Computed values

Formula	Symmetry	Functional	Computed bandgap energy [eV]
HfGeBr6	R3	HSE06	3.72
C₃H₉AlCl₃P	P2₁/m, no. 11	HSE06	6.79
ordered K₀.₄Li₀.₆Br	C2/m, no. 12	HISS	6.20
Fr₂SeBr₆	Fm3̄m, no. 225	HSE06	2.55
Mg₂Zn₂SeS₃	C2, no. 5	PBEsol	2.42
C₁₆F₈I₂	P2₁/c, no. 14	HSE06+D3(BJ)	2.91
C₆HOF₅	P2₁/c, no. 14	r2SCAN+rVV10	3.40
CsBiSSe	R3m, no. 160	DD-r2SCANH	2.03